First-principles data

## La8Rh3Ir [Cm, monoclinic]
DFT-r2SCAN results
remark: elastically unstable
elastic constant (C11): 31.9 GPa
elastic constant (C12): 27.7 GPa
elastic constant (C13): 19.3 GPa
elastic constant (C22): 67.4 GPa
elastic constant (C23): 23.5 GPa
elastic constant (C33): 24.9 GPa

## MnNiRuSi [F-43m, cubic]
DFT-r2SCAN results
elastic constant (C11): 302 GPa
elastic constant (C12): 178 GPa
elastic constant (C44): 118 GPa

## Co2Fe3V(PO4)6 [P1]
r²SCAN+U results
elastic constant (C11): 197 GPa
elastic constant (C12): 111 GPa
elastic constant (C13): 104 GPa
elastic constant (C22): 214 GPa
elastic constant (C23): 110 GPa
elastic constant (C33): 230 GPa

## In2(TeO3)3 [Pnma, orthorhombic]
DFT-r2SCAN results
elastic constant (C11): 91.9 GPa
elastic constant (C12): 35.0 GPa
elastic constant (C13): 40.6 GPa
elastic constant (C22): 155 GPa
elastic constant (C23): 30.1 GPa
elastic constant (C33): 112 GPa

## BaFe2Se4 [I4/m]
DFT-r2SCAN results
elastic constant (C16): -8.7 GPa

## Ca2NbMoO6 [P21/c, monoclinic]
r²SCAN+U results
elastic constant (C11): 265 GPa
elastic constant (C12): 149 GPa
elastic constant (C13): 91.9 GPa
elastic constant (C22): 299 GPa
elastic constant (C23): 93.8 GPa
elastic constant (C33): 322 GPa

## TiCo4Ir [F-43m, cubic]
DFT-r2SCAN results
elastic constant (C11): 347 GPa
elastic constant (C12): 168 GPa
elastic constant (C44): 101 GPa

## Nb4N5 [I4/m]
DFT-r2SCAN results
elastic constant (C16): -48.2 GPa

## YNi4CuSn2 [R-3m, rhombohedral]
DFT-r2SCAN results
elastic constant (C11): 206 GPa
elastic constant (C12): 129 GPa
elastic constant (C13): 83.6 GPa
elastic constant (C33): 131 GPa
elastic constant (C44): 43.7 GPa
elastic constant (C14): -17.3 GPa

## C6H3KN2O4 [Cc, monoclinic]
r²SCAN+rVV10 results
elastic constant (C44): 7.8 GPa
elastic constant (C55): 61.5 GPa
elastic constant (C66): 5.3 GPa
elastic constant (C15): 41.8 GPa
elastic constant (C25): 2.2 GPa
elastic constant (C35): 60.6 GPa

## Ba2CaPd3O6 [Fmmm, orthorhombic]
DFT-r2SCAN results
elastic constant (C44): 10.1 GPa
elastic constant (C55): 27.1 GPa
elastic constant (C66): 17.6 GPa

## La3SeS2 [Immm, orthorhombic]
r²SCAN+rVV10 results
elastic constant (C11): 134 GPa
elastic constant (C12): 23.7 GPa
elastic constant (C13): 91.5 GPa
elastic constant (C22): 203 GPa
elastic constant (C23): 23.3 GPa
elastic constant (C33): 135 GPa

## MgIn2Te2Se2 [C2, monoclinic]
r²SCAN+rVV10 and r²SCAN results
elastic constant (C44): 22.7 GPa
elastic constant (C55): 9.1 GPa
elastic constant (C66): 21.0 GPa
elastic constant (C15): -1.0 GPa
elastic constant (C25): -0.5 GPa
elastic constant (C35): 0.6 GPa

## Ba2MgZn4Si3 [P-4m2]
DFT-r2SCAN results
elastic constant (C11): 105 GPa
elastic constant (C12): 32.7 GPa
elastic constant (C13): 38.8 GPa
elastic constant (C33): 95.5 GPa
elastic constant (C44): 48.3 GPa
elastic constant (C66): 44.4 GPa

## BaMoF6 [P-1, triclinic]
r²SCAN+U results
elastic constant (C24): 0.6 GPa
elastic constant (C25): 6.0 GPa
elastic constant (C26): -0.1 GPa
elastic constant (C34): 5.1 GPa
elastic constant (C35): 2.0 GPa
elastic constant (C36): 6.3 GPa

## C10H10Cu3N4O12 [P21/c, monoclinic]
r²SCAN+rVV10 results
elastic constant (C46): 10.3 GPa

## Pd3CuGa4 [R3, rhombohedral]
DFT-r2SCAN results
elastic constant (C15): 0.8 GPa

## FeC2O4·2H2O [C2/c]
r²SCAN+U+rVV10 results
elastic constant (C46): -1.6 GPa

## CaCuGe2O6 [P21/c, monoclinic]
DFT-r2SCAN results
elastic constant (C44): 56.7 GPa
elastic constant (C55): 38.5 GPa
elastic constant (C66): 58.1 GPa
elastic constant (C15): -24.2 GPa
elastic constant (C25): 9.4 GPa
elastic constant (C35): -28.0 GPa

## Gd2B4O9 [P-1]
DFT-r2SCAN results
elastic constant (C11): 301 GPa
elastic constant (C12): 85.6 GPa
elastic constant (C13): 106 GPa
elastic constant (C22): 263 GPa
elastic constant (C23): 116 GPa
elastic constant (C33): 295 GPa

## Rh2Pt2Cu [C2/m]
DFT-r2SCAN results
elastic constant (C11): 383 GPa
elastic constant (C12): 204 GPa
elastic constant (C13): 174 GPa
elastic constant (C22): 348 GPa
elastic constant (C23): 214 GPa
elastic constant (C33): 364 GPa

## Ca2LaRuO6 [Pc, monoclinic]
DFT-r2SCAN results
elastic constant (C11): 220 GPa
elastic constant (C12): 124 GPa
elastic constant (C13): 90.2 GPa
elastic constant (C22): 223 GPa
elastic constant (C23): 84.0 GPa
elastic constant (C33): 231 GPa

## Sn2O3 [R-3, rhombohedral]
r²SCAN+rVV10 results
elastic constant (C11): 158 GPa
elastic constant (C12): 54.3 GPa
elastic constant (C13): 13.1 GPa
elastic constant (C33): 24.8 GPa
elastic constant (C44): 9.6 GPa
elastic constant (C14): 1.3 GPa

## ordered CaIn0.8Ga0.2 [P4/mmm, tetragonal]
DFT-r2SCAN results
elastic constant (C11): 53.8 GPa
elastic constant (C12): 28.7 GPa
elastic constant (C13): 32.9 GPa
elastic constant (C33): 50.0 GPa
elastic constant (C44): 41.0 GPa
elastic constant (C66): 40.1 GPa